{"compound": "β-Ga2O3/β-Al0.5In0.25Ga1.25O3 heterojunction on a (010) β-In0.25Ga1.75O3 substrate", "method": "a dielectric-dependent hybrid+SOC", "electron barrier from the first layer into the second [eV]": 0.254, "calculated first layer's gap [eV]": 4.856, "calculated second layer's gap [eV]": 5.067}